r²SCAN+rVV10 gives Fm-3m NaCl(100)/R-3m Al<sub>4</sub>C<sub>3</sub>(0001) a work of separation of 0.310 J/m², a shortest distance across of 2.84 Å and an interface dipole of -0.399 eV.
r²SCAN+rVV10 gives Fm-3m PtSn2(111) on R-3m SmSI(0001) (remark: this method failed a lab check: work of separation) a work of separation of 0.29 J/m².
r²SCAN+rVV10 gives P4<sub>2</sub>/mnm TiO<sub>2</sub>(100)/P2/c GdTaO<sub>4</sub>(010) a work of separation of 1.39 J/m², a shortest distance across of 1.97 Å and an interface dipole of 0.27 eV.
r²SCAN+rVV10 gives Fm-3m YSb(100)/R-3 Y<sub>6</sub>WO<sub>12</sub>(01-12) (remark: this method failed a lab check: work of separation) a work of separation of 1.09 J/m².
r²SCAN+rVV10 predicts that P6<sub>3</sub>/mmc Os(10-11)/P6<sub>3</sub>mc GaN(10-10) (remark: this method failed a lab check: work of separation) has a work of separation of 2.89 J/m².
r²SCAN+rVV10 predicts that the interface between V(110) and TiAl-terminated antiperovskite-structured Ti<sub>3</sub>AlC(001) has a work of separation of 3.59 J/m², a work of adhesion (at most twice the metal's surface energy) of 3.59 J/m², a contact angle of 76.9 degrees and a spacing of 2.17 Å.
r²SCAN+rVV10 gives Fm-3m Pt(111) on I4/mcm Ta5Si3(101) a work of separation of 5.25 J/m², a shortest distance across of 2.44 Å and a contact potential of 1.60 eV.
r²SCAN+rVV10 gives Sc(0001) on NiSi2(110) (fluorite structure) (remark: this method failed its lab check) a work of separation of 3.60 J/m², a work of adhesion (at most twice the metal's surface energy) of 3.00 J/m² and a contact angle of 0 degrees.